Formula  Space group  Theory  Result
FeB-type HfSi  Pnma  OFR2  cell volume (Z = 4) 134.2 Å³
tellurium(IV) oxide  P41212, tetragonal  r²SCAN  volume of the unit cell 420.2 Å³; number of formula units Z 8
SrGe5Te6  C2/m, monoclinic  HSE06  conventional cell volume (Z = 2) 694.5 Å³
Zr3ScFeCo3  C2/c, monoclinic  MACE-MPA-0 (machine-learned potential)  unit-cell volume 510.6 Å³; number of atoms in the cell 32; volume per atom 15.96 Å³
Rb2AgNiF6  Fm-3m, cubic  r²SCAN  unit cell volume (Z = 4) 596.4 Å³; volume per atom 14.91 Å³
Co3NiAl8  Pm-3m, cubic  PET-OMat-S (machine-learned potential)  unit cell volume (Z = 1) 181.6 Å³; volume per atom 15.14 Å³
Sc4CSe3  Cmmm, orthorhombic  r²SCAN  unit cell volume (16 atoms) 295.4 Å³; volume per atom 18.46 Å³
VCrRu2  P4/mmm, tetragonal  PET-OMat-S (machine-learned potential)  conventional cell volume 53.89 Å³; number of formula units Z 1; volume per atom 13.47 Å³
NbCr2C2  P-3m1, trigonal  r²SCAN  volume of the unit cell 55.90 Å³; number of atoms in the cell 5
ordered PbS0.5Se0.5  P4/mmm, tetragonal  PBEsol  conventional cell volume 108.1 Å³; number of atoms in the cell 4
RuNb2N3  P-3m1, trigonal  MACE-MPA-0 (machine-learned potential)  unit cell volume (6 atoms) 63.44 Å³
TiNi4  R-3m  r²SCAN  cell volume V (hexagonal axes, Z = 3) 173.0 Å³; volume per atom 11.53 Å³
InAl2N2As  P3m1, trigonal  PBEsol  conventional cell volume (12 atoms) 179.0 Å³
BaErCuS3  Cmcm, orthorhombic  r2SCAN+rVV10  volume of the conventional unit cell (Z = 4) 537.4 Å³
CoNi3Si4  Pm, monoclinic  r²SCAN  unit cell volume 94.32 Å³; number of atoms in the cell 8; volume per atom 11.79 Å³
TiFeCoSi  P4/nmm, tetragonal  r²SCAN  unit cell volume 91.60 Å³; number of atoms in the cell 8